First-principles data

DFT-PBE gives Zr<sub>2</sub>VIr<sub>3</sub>Si<sub>3</sub> [Amm2] a unit cell volume (18 atoms) of 278.8 Å³.
r2SCAN+rVV10 gives CsK<sub>2</sub>Tl<sub>3</sub>I<sub>6</sub> [C2/m] a conventional cell volume of 1076 Å³, a number of atoms in the cell of 24 and a volume per atom of 44.83 Å³.
rev-vdW-DF2 gives Ni2CuAuS8 [C2/m] a unit cell volume of 414.5 Å³, a number of formula units Z of 2 and a volume per atom of 17.27 Å³.
BLYP gives Sr<sub>2</sub>Pd<sub>6</sub>Sn [C2/m] a volume of the unit cell (Z = 2) of 396.6 Å³.
DFT-r2SCAN predicts that LuMoO4Cl [P-1] has a volume of the conventional unit cell (Z = 2) of 234.2 Å³ and a volume per atom of 16.73 Å³.
SevenNet-l3i5 (machine-learned potential) predicts that K2Na2OI2 [I4/mmm] has a conventional cell volume (14 atoms) of 453.5 Å³.
MACE-MPA-0+D3(BJ) (machine-learned potential) gives Lu<sub>5</sub>SbTeO<sub>12</sub> [P1] a volume of the conventional unit cell (19 atoms) of 245.2 Å³ and a volume per atom of 12.90 Å³.
DFT-r2SCAN predicts that Ca<sub>2</sub>InPb [Fm-3m] has a cell volume V (16 atoms) of 468.5 Å³.
DFT-r2SCAN predicts that orthorhombic CrB has a unit cell volume of 66.16 Å³ and a number of formula units Z of 4.
DFT-r2SCAN predicts that ScGe<sub>2</sub> [Cmcm] has a conventional cell volume of 220.6 Å³, a number of atoms in the cell of 12 and a volume per atom of 18.39 Å³.
SevenNet-l3i5 (machine-learned potential) predicts that ordered Sr<sub>1.5</sub>Ca<sub>0.5</sub>SnO<sub>4</sub> [Amm2] has a unit-cell volume of 422.5 Å³ and a number of atoms in the cell of 28.
MACE-MPA-0 (machine-learned potential) predicts that PrYAl<sub>4</sub> [F-43m] has a unit cell volume (Z = 4) of 508.9 Å³.
DFT-PBE gives HfVRhAl [F-43m] a unit cell volume of 257.0 Å³ and a number of formula units Z of 4.
DFT-HSE06 gives ZrMo<sub>2</sub>C [P6<sub>3</sub>/mmc] a unit-cell volume of 118.3 Å³ and a number of atoms in the cell of 8.
DFT-r2SCAN gives LaAu<sub>2</sub>InO<sub>4</sub> [P-1] a unit cell volume of 999.7 Å³ and a number of atoms in the cell of 64.
rVV10 predicts that α-GeSe [Pnma] has a unit cell volume of 200.4 Å³ and a number of formula units Z of 4.
PET-OMat-S (machine-learned potential) gives Sn5Ge3Si4 [P3m1] a unit cell volume of 331.2 Å³, a number of formula units Z of 1 and a volume per atom of 27.60 Å³.
DFT-HSE06 predicts that BeHgS2 [Pmc21] has a unit cell volume (Z = 2) of 154.4 Å³.
DFT-PBE gives Tb<sub>3</sub>CoPt<sub>2</sub>Ga<sub>3</sub> [P-62m] a unit cell volume (9 atoms) of 174.0 Å³ and a volume per atom of 19.33 Å³.
PET-OMAD-S (machine-learned potential) gives CdIn<sub>2</sub>O<sub>4</sub> [P-42m] a unit cell volume (Z = 1) of 121.4 Å³.
DFT-r2SCAN predicts that CaLa<sub>4</sub>Si<sub>3</sub>O<sub>13</sub> [P6<sub>3</sub>] has a unit cell volume (Z = 2) of 576.2 Å³.
DFT-PBEsol gives ScInN<sub>2</sub> [R-3m] a unit cell volume (hexagonal axes) of 141.8 Å³, a number of formula units Z of 3 and a volume per atom of 11.82 Å³.
DFT-HSE06 predicts that SrAlAsTe [Pca2<sub>1</sub>] has a unit-cell volume of 509.1 Å³ and a number of formula units Z of 4.
DFT-r2SCAN predicts that La<sub>2</sub>Ni<sub>2</sub>S [R-3m] has a unit cell volume (hexagonal axes) of 332.1 Å³, a number of atoms in the cell of 15 and a volume per atom of 22.14 Å³.
SevenNet-0 (machine-learned potential) predicts that TaMoRuPt [Ama2] has a unit cell volume of 255.2 Å³ and a number of formula units Z of 4.
DFT-PBEsol predicts that Zn<sub>4</sub>Se<sub>3</sub>Te [P3m1] has a volume of the unit cell of 189.5 Å³ and a number of formula units Z of 1.
rigid-ion Morse (force field) predicts that SiO<sub>2</sub> [P6<sub>3</sub>22] (remark: doubtful) has a volume of the conventional unit cell of 204.1 Å³, a number of formula units Z of 4 and a volume per atom of 17.01 Å³.
DFT-PBE predicts that Hf<sub>2</sub>RuNi [Fm-3m] has a volume of the conventional unit cell (Z = 4) of 268.1 Å³ and a volume per atom of 16.76 Å³.
AM05 predicts that Cu<sub>3</sub>In [Fm-3m] has a unit cell volume (Z = 4) of 219.5 Å³.
r2SCAN+rVV10 gives Fr2ThBr6 [Fm-3m, No. 225] a conventional cell volume of 1402 Å³, a number of atoms in the cell of 36 and a volume per atom of 38.94 Å³.
DFT-r2SCAN predicts that YCu3Te3 [R-3] has a unit cell volume (hexagonal axes, 42 atoms) of 1003 Å³ and a volume per atom of 23.88 Å³.
r2SCAN+D4 gives GeP [I4mm] a cell volume V (12 atoms) of 212.2 Å³ and a volume per atom of 17.68 Å³.